| formula | symmetry | theory | refractive index at 589 nm approximately along c* | RI at 589 nm (along b) | principal refractive index at 589 nm (3° from a) |
|---|---|---|---|---|---|
| Na3La2PuS6 | No. 12 | r²SCAN+rVV10 shifted to the HSE06 gap | 2.11 | 2.28 | 2.29 |